First-principles data

Within r2SCAN, Cs2RbCo2F9 in P63/mmc (remark: another spin order may be lower) is found to have a magnetic moment of 8.01 μB/formula unit. Within LDA, LaVSe2Te2 in #187 (remark: another spin order may be lower) is found to have a net moment of 2.01 μB/formula unit. SnGe in F-43m was studied in r2SCAN+rVV10, where its total magnetic moment equals 0.00 μB per formula unit. Within r2SCAN, ZrCoAs in #160 is found to have a magnetic moment of 0.00 μB per formula unit. Within r2SCAN+U, CsW2O6 in #74 is found to have a total magnetic moment per formula unit of 1.00 μB. Within LDA, CoAg in #187 (remark: another spin order may be lower) is found to have a total magnetic moment of 1.56 μB per formula unit. Within r2SCAN, Ag2HgI2Br2 in C2 is found to have a total spin moment per formula unit of 0.00 μB. ScHfGe in #129 was studied in r2SCAN, where its magnetic moment equals 0.00 μB per formula unit. Within r2SCAN+rVV10, Ag2Cd7S8 in I-4m2 is found to have a net moment per formula unit of 0.00 μB. Within PBE, Tm3Co4Ni3B2 in R3m (remark: 4f moments left out) is found to have a net moment of 0.83 μB/formula unit. Pa3Sb4 in #220 was studied in r2SCAN (remark: the magnetic order is undecided), where its total magnetization per formula unit equals 2.99 Bohr magnetons. Within r2SCAN, TbScSeS2 in #63 (remark: 4f moments left out) is found to have a net magnetic moment of 0.00 μB per formula unit. MgFe4Al8 in #139 was studied in r2SCAN, where its total spin moment equals 7.46 μB/formula unit. Within r2SCAN+rVV10, Ag5TiS4 in Cm is found to have a total magnetic moment of 0.00 μB per formula unit. HgWO4 in #15 was studied in PBE, where its total spin moment equals 0.00 μB per formula unit. Within r2SCAN, RhIrB2 in #187 is found to have a total spin moment of 0.00 μB/formula unit. Within r2SCAN+U, AlTi3B6O16 in #8 (remark: the magnetic order is undecided) is found to have a total spin moment per formula unit of 1.00 μB. Within HISS, Na2AuCoO4 in #38 (remark: not the ground state) is found to have a net moment per formula unit of 2.0 μB. Within PBE, AuTlMn3O8 in #8 (remark: another spin order may be lower) is found to have a magnetic moment of 8.45 μB per formula unit. FeNi2 in #189 was studied in HSE06 (remark: doubtful: the cells may be in different spin or electronic states, so their differences needn't come from the stated change; another spin order may be lower), where its total magnetic moment per formula unit equals 4.46 μB. Within rSCAN, Sr2CoWO6 in I4/m (remark: another spin order may be lower) is found to have a magnetic moment of 3.0 μB/formula unit. CaI2O8 in P-1 was studied in r2SCAN, where its total magnetization per formula unit equals 0.00 Bohr magnetons. Within PBE, CaNiGa2 in #63 is found to have a magnetic moment per formula unit of 0.00 μB. ZnAlSbTe in #9 was studied in r2SCAN+rVV10, where its magnetic moment equals 0.00 μB/formula unit.